Formula; Space group; Theory; Bulk modulus B [GPa]
GaZr36Ge17N18; P-6m2, #187; r²SCAN; 166
Cu2S; P43212, #96; r2SCAN+rVV10; 108
CoFeSi; P-62m, #189; r²SCAN; 204
WCrLaCaO6; Pc, #7; r2SCAN+U; 188